DFT results

MgCd₄S₄Se [No. 160]
functional: DFT (r2SCAN)
directionally averaged hole effective mass (harmonic mean): 0.442 m_0

AgYCa₂Se₄ [No. 10]
functional: MS-PBEl
directionally averaged hole effective mass (harmonic mean): 0.582 m_0

LiRb₃Cs₂F₆ [No. 5]
functional: DFT-PBEsol
remark: doubtful
directionally averaged hole effective mass (harmonic mean): 3.251 m_0

C₄H₆N₄O₃S₂ [No. 2], -1.5% (100) biaxial strain
functional: r2SCAN+D4
remark: doubtful
directionally averaged hole effective mass (harmonic mean): 6.037 m_0